When Cd3Hg2S5 in I-4m2 is calculated with GGA-PBEsol (remark: without LO-TO splitting), the highest optical phonon frequency at Γ is 284 cm-1.

When Ni$_6$Ge$_2$Sb in P-62m, no. 189 is calculated with r2SCAN meta-GGA, the reflectance at a wavelength of 450 nm is 39 %, the reflectance at a wavelength of 550 nm is 52 %, the reflectance at a wavelength of 633 nm is 57 % and the reflectance at a wavelength of 650 nm is 58 %.